crystal	case	theory	remark	Seebeck coefficient at 600 K and a carrier concentration of 1e+18 cm⁻³ [μV K⁻¹]	Seebeck coefficient at 600 K and a carrier concentration of 1e+19 cm⁻³ [μV K⁻¹]	Seebeck coefficient at 600 K and a carrier concentration of 1e+20 cm⁻³ [μV K⁻¹]	Seebeck coefficient at 600 K and a carrier concentration of 1e+21 cm⁻³ [μV K⁻¹]
orthorhombic PdSe2	hole carriers	r2SCAN+SOC	The undoped crystal's own electrons and holes change the coefficient by 10 μV/K or more up to 10²⁰ per cm³ at 300 K, up to 10²⁰ at 600 K and up to 10²⁰ at 900 K, and the second set's often at heavier doping and lower temperature too. Those values, of which some even have their sign reversed, hang on the overlap, and on giving electrons and holes the same relaxation time. r2SCAN can close a real gap. HSE06 gives these bands a gap of 0.57 eV	-36	-27	59	47